* GaAm2SbO7 (space group Imma): r²SCAN spin splitting between the valence band edges 2.17 eV, CBM offset between the two spin channels 0.76 eV
* titanyl sulfate (TiO(SO4)) (space group C2/c), (021) facet, terminated by O (out of TiO) over half a plane of O, S (out of O2S), 2 O, O, Ti, O, half a plane of O and S, from the bulk band edges: HSE valence band maximum below the vacuum level 11.2 eV
* 24R-silicon carbide (space group R3m): r²SCAN centre of the most intense infrared absorption band 800 cm^-1, integrated intensity of the strongest infrared absorption band 1673 km/mol, combined IR intensity of all vibrational modes 2581 km/mol, highest polar LO phonon frequency 978 cm^-1; vs measured: SiC (cubic, F-43m): zone-centre LO phonon = 972 cm⁻¹
* wolframite-type nickel tungstate: r2SCAN+U electron DOS mass m_de 3.7 m0, N_C (300 K) 1.8e+20 cm⁻³, energy offset of the next same-spin conduction band 0.13 eV, hole effective mass m_h* 4.9 m0, m_dh* 8.1 m0, effective valence band density of states (300 K) 5.8e+20 cm⁻³
* manganese(IV) sulfate (Mn(SO4)2) (space group R3): r2SCAN+U distance to the convex hull 47 meV atom⁻¹, D_calc 3.03 g/cm³
* VWAuPt (space group Pmmm): PET-OMat-S (machine-learned potential) lowest optical-branch frequency at the BZ center (negative for an imaginary mode) 59.38 cm^-1
* CaMg3Br8 (space group R-3m): r2SCAN+rVV10 shifted to the HSE06 gap photon energy at which the direct absorption coefficient reaches 1 μm⁻¹ 5.50 eV, calculated absorption onset relative to the band gap 0.13 eV, photon energy at which the direct absorption coefficient reaches 10 μm⁻¹ 6.35 eV, absorption coefficient at 589 nm from direct transitions 0.00 per μm, ideal solar cell efficiency η (thickness L = 0.5 μm, direct absorption) 0.0 %
* C10H18Cl2CoN6 (space group P-1): r2SCAN+rVV10 shifted to the HSE06 gap refractive index at 589 nm for light polarized at 33° to b 1.64, refractive index n for 589 nm light polarised almost normal to the a–b plane 1.67, refractive index at 589 nm for light polarized at 16° to a 1.75
* HfZrRuN3 (space group P3m1): GGA-PBEsol (remark: without LO-TO splitting) highest optical phonon frequency at Γ 588 cm^-1
* Cs2TlZn2F7 (space group I4/mmm): r²SCAN valence-band separation E_v1 − E_v2 0.52 eV
* Cs2La2PaSe6 (space group C2/m): r2SCAN+rVV10 shifted to the HSE06 gap calculated absorption onset relative to the band gap 0.01 eV, photon energy at which the direct absorption coefficient reaches 10 μm⁻¹ 4.32 eV, absorption coefficient at 589 nm from direct transitions 0.00 per μm, ideal solar cell efficiency η (thickness L = 0.5 μm, direct absorption) 12.8 %
* lithium peroxide (LiO) (space group P42/mnm), under 3 GPa: DFT-LDA static relative permittivity 7